[r2SCAN meta-GGA] ZrPdAu4 (C2/m) (remark: metallic, and in good metals electrons carry most of the heat): K/G = 3.65, longitudinal acoustic velocity = 3.79 km/s, transverse sound velocity = 1.70 km/s, average acoustic velocity = 1.91 km/s, TD = 220 K, minimal lattice thermal conductivity (k_min) = 0.59 W/(m K)
[r2SCAN+U] MnSO4 (Cmcm): K/G = 1.85, longitudinal acoustic velocity = 5.84 km/s, transverse sound velocity = 3.27 km/s, average acoustic velocity = 3.64 km/s, TD = 472 K, minimal lattice thermal conductivity (k_min) = 1.3 W/(m K)
[r2SCAN meta-GGA] Ba2TiGe2O8 (P4bm): K/G = 5.48, longitudinal acoustic velocity = 4.50 km/s, transverse sound velocity = 1.73 km/s, average acoustic velocity = 1.96 km/s, TD = 232 K, minimal lattice thermal conductivity (k_min) = 0.70 W/(m K)
[r2SCAN meta-GGA] BaSr5O6 (C2/m): K/G = 1.65, longitudinal acoustic velocity = 5.57 km/s, transverse sound velocity = 3.23 km/s, average acoustic velocity = 3.58 km/s, TD = 408 K, minimal lattice thermal conductivity (k_min) = 0.98 W/(m K)
[r2SCAN meta-GGA] Nb2Mn3Ga (C2) (remark: metallic, and in good metals electrons carry most of the heat): K/G = 1.27, longitudinal acoustic velocity = 5.66 km/s, transverse sound velocity = 3.51 km/s, average acoustic velocity = 3.87 km/s, TD = 468 K, minimal lattice thermal conductivity (k_min) = 1.2 W/(m K)
[r2SCAN+rVV10] CuZr2Te4 (Fd-3m) (remark: metallic, and in good metals electrons carry most of the heat): K/G = 3.13, longitudinal acoustic velocity = 3.86 km/s, transverse sound velocity = 1.83 km/s, average acoustic velocity = 2.06 km/s, TD = 201 K, minimal lattice thermal conductivity (k_min) = 0.45 W/(m K)
[r2SCAN meta-GGA] V2Ga (Cmcm) (remark: metallic, and in good metals electrons carry most of the heat): K/G = 1.80, longitudinal acoustic velocity = 6.00 km/s, transverse sound velocity = 3.39 km/s, average acoustic velocity = 3.77 km/s, TD = 469 K, minimal lattice thermal conductivity (k_min) = 1.2 W/(m K)
[r2SCAN meta-GGA] BaPt2Cd4 (P42/mnm) (remark: metallic, and in good metals electrons carry most of the heat): K/G = 3.00, longitudinal acoustic velocity = 3.31 km/s, transverse sound velocity = 1.59 km/s, average acoustic velocity = 1.79 km/s, TD = 188 K, minimal lattice thermal conductivity (k_min) = 0.45 W/(m K)